DFT results

NaInGa<sub>2</sub>S<sub>4</sub> (I4/m) by PET-OMat-S (machine-learned potential) => unit cell volume 394.0 Å³, number of formula units Z 2
cubic gallium nitride by PBE => unit cell volume (Z = 4) 94.92 Å³
CaHf<sub>15</sub>O<sub>31</sub> (P1) by r2SCAN => unit cell volume 540.0 Å³, number of formula units Z 1
Hf<sub>8</sub>B<sub>3</sub>C<sub>5</sub> (I4/mmm) by r2SCAN => unit cell volume 414.7 Å³, number of atoms in the cell 32
Hf<sub>2</sub>Zr<sub>2</sub>VSe<sub>10</sub> (C2/m) by rVV10 => unit cell volume (30 atoms) 743.9 Å³, volume per atom 24.80 Å³
Mn<sub>3</sub>Ni<sub>8</sub>Al<sub>5</sub> (Pm-3m) by r2SCAN => unit cell volume (16 atoms) 190.7 Å³
Be<sub>2</sub>Pb<sub>2</sub>As<sub>3</sub>P (R3m) by PBEsol => unit cell volume (hexagonal axes) 540.5 Å³, number of formula units Z 3
Pt4Mn3Al (Im-3m) by optB88-vdW (remark: not the ground state) => unit cell volume 240.5 Å³, number of formula units Z 2, volume per atom 15.03 Å³
MgTl<sub>2</sub>SiS<sub>4</sub> (I-42m) by HSE06 => unit cell volume (Z = 2) 392.1 Å³
Ca2STe (P4/mmm) by vdW-DF3-opt1 => unit cell volume 108.4 Å³, number of formula units Z 1
SrFe2S4 (I422) by r2SCAN => unit cell volume (14 atoms) 320.5 Å³
SrRu<sub>2</sub>Sb<sub>2</sub> (I4/mmm) by r2SCAN => unit cell volume 226.9 Å³, number of formula units Z 2